At the r2SCAN+rVV10 and r2SCAN level, niobium(V) oxytriiodide (NbOI3) (C2) shows a Froehlich coupling parameter of the electron polaron of 1.87, a conduction-band polaron binding energy of 88 meV, an αh of 1.12, a binding energy E_pol of a hole polaron of 47 meV and a m* (hole polaron) of 1.4 mₑ.

At the DFT-r2SCAN level, In2AlP3 (I-4m2) shows a Froehlich coupling parameter of the electron polaron of 0.180, a conduction-band polaron binding energy of 8.2 meV, an electron polaron effective mass of 0.15 mₑ, an αh of 0.309, a binding energy E_pol of a hole polaron of 14 meV and a m* (hole polaron) of 0.45 mₑ.

According to r2SCAN+rVV10 and r2SCAN, Ba2S5ScY (Cmc21) has a Froehlich coupling parameter of the electron polaron of 1.72, a conduction-band polaron binding energy of 61 meV, an electron polaron effective mass of 0.74 mₑ, an αh of 2.13, a binding energy E_pol of a hole polaron of 75 meV and a m* (hole polaron) of 1.2 mₑ.

At the DFT-r2SCAN level, FLa2NTe (I-4m2) shows a Froehlich coupling parameter of the electron polaron of 2.24, a conduction-band polaron binding energy of 77 meV and a mean polar LO phonon energy of 33 meV.

According to DFT-r2SCAN, Ba3HfSn2O9 (P-3m1) has a Froehlich coupling parameter of the electron polaron of 1.62, a conduction-band polaron binding energy of 102 meV, an electron polaron effective mass of 0.43 mₑ, an αh of 3.77, a binding energy E_pol of a hole polaron of 246 meV and a m* (hole polaron) of 4.6 mₑ.

At the DFT-r2SCAN level, PRuS (P21/c) shows a Froehlich coupling parameter of the electron polaron of 0.309, a conduction-band polaron binding energy of 15 meV, an electron polaron effective mass of 1.4 mₑ, an αh of 0.265, a binding energy E_pol of a hole polaron of 13 meV and a m* (hole polaron) of 0.80 mₑ.

According to DFT-r2SCAN, dicalcium diborate (Ca2B2O5) (P21/c) has a Froehlich coupling parameter of the electron polaron of 2.49, a conduction-band polaron binding energy of 170 meV, an electron polaron effective mass of 0.88 mₑ and a mean polar LO phonon energy of 66 meV.

According to DFT-r2SCAN, AsCs2NaO4 (P21/m) has a Froehlich coupling parameter of the electron polaron of 3.39, a conduction-band polaron binding energy of 112 meV, an electron polaron effective mass of 0.87 mₑ, an αh of 13.6 and a mean polar LO phonon energy of 32 meV.

According to DFT-r2SCAN, Cd4F6O (P42/nmc) has a Froehlich coupling parameter of the electron polaron of 2.42, a conduction-band polaron binding energy of 112 meV, an electron polaron effective mass of 0.60 mₑ, an αh of 10.3 and a mean polar LO phonon energy of 45 meV.

According to DFT-r2SCAN, RhAsS (Pca21) has a Froehlich coupling parameter of the electron polaron of 0.155, a conduction-band polaron binding energy of 5.1 meV, an electron polaron effective mass of 0.54 mₑ and a mean polar LO phonon energy of 33 meV.

According to r2SCAN+rVV10 and r2SCAN, ordered CdTe0.2S0.8 (I-4m2) has a Froehlich coupling parameter of the electron polaron of 0.457, a conduction-band polaron binding energy of 15 meV and an electron polaron effective mass of 0.14 mₑ.

According to DFT-r2SCAN, alpha-sodium azide has a Froehlich coupling parameter of the electron polaron of 4.73, a conduction-band polaron binding energy of 197 meV, an αh of 7.00 and a mean polar LO phonon energy of 40 meV.